Simulation summary

[r2SCAN] LaSbO4 (lanthanum orthoantimonate) (P21/c, No. 14): average self-force constant of La = 169 N/m, average self-force constant of Sb = 602 N/m, average self-force constant of O = 205 N/m
[r2SCAN] α-niobium dioxide: average self-force constant of Nb = 395 N/m, average self-force constant of O = 200 N/m
[r2SCAN] Y2PdO4 (Pbca): average self-force constant of Y = 236 N/m, average self-force constant of Pd = 287 N/m, average self-force constant of O = 184 N/m
[r2SCAN] RhO(OH) (Pmn21): average self-force constant of Rh = 508 N/m, average self-force constant of O = 329 N/m, average self-force constant of H = 146 N/m
[r2SCAN] B1 chromium nitride: average self-force constant of Cr = 258 N/m, average self-force constant of N = 240 N/m
[r2SCAN+rVV10] TlSbP2S6 (P21, No. 4): average self-force constant of Tl = 24 N/m, average self-force constant of Sb = 103 N/m, average self-force constant of P = 370 N/m, average self-force constant of S = 144 N/m
[r2SCAN] Ca3N2 (calcium nitride) (C2/m, No. 12): average self-force constant of Ca = 124 N/m, average self-force constant of N = 109 N/m
[r2SCAN] CuMnGaSe3 (Cm, No. 8): average self-force constant of Cu = 63 N/m, average self-force constant of Mn = 102 N/m, average self-force constant of Ga = 144 N/m, average self-force constant of Se = 134 N/m
[r2SCAN] K2O2 (potassium peroxide) (Cmce, No. 64): average self-force constant of K = 54 N/m, average self-force constant of O = 153 N/m
[r2SCAN] stranskiite (CuZn2(AsO4)2): average self-force constant of Cu = 221 N/m, average self-force constant of Zn = 151 N/m, average self-force constant of As = 763 N/m, average self-force constant of O = 271 N/m
[r2SCAN+rVV10] CH5FO4PSc (P212121, No. 19): average self-force constant of Sc = 300 N/m, average self-force constant of H = 239 N/m, average self-force constant of C = 779 N/m, average self-force constant of P = 952 N/m, average self-force constant of O = 398 N/m, average self-force constant of F = 125 N/m
[r2SCAN+U] kagome-staircase manganese orthovanadate: average self-force constant of Mn = 135 N/m, average self-force constant of V = 725 N/m, average self-force constant of O = 214 N/m
[r2SCAN] LaYCu2O2Se2 (P4mm, No. 99): average self-force constant of La = 195 N/m, average self-force constant of Y = 176 N/m, average self-force constant of Cu = 35 N/m, average self-force constant of O = 161 N/m, average self-force constant of Se = 102 N/m
[r2SCAN] La6UO12 (R-3, No. 148): average self-force constant of La = 197 N/m, average self-force constant of U = 622 N/m, average self-force constant of O = 131 N/m
[r2SCAN] elpasolite Cs2NaErF6: average self-force constant of Cs = 41 N/m, average self-force constant of Na = 50 N/m, average self-force constant of Er = 310 N/m, average self-force constant of F = 78 N/m
[r2SCAN+U] braunite (Mn7SiO12): average self-force constant of Mn = 269 N/m, average self-force constant of Si = 740 N/m, average self-force constant of O = 227 N/m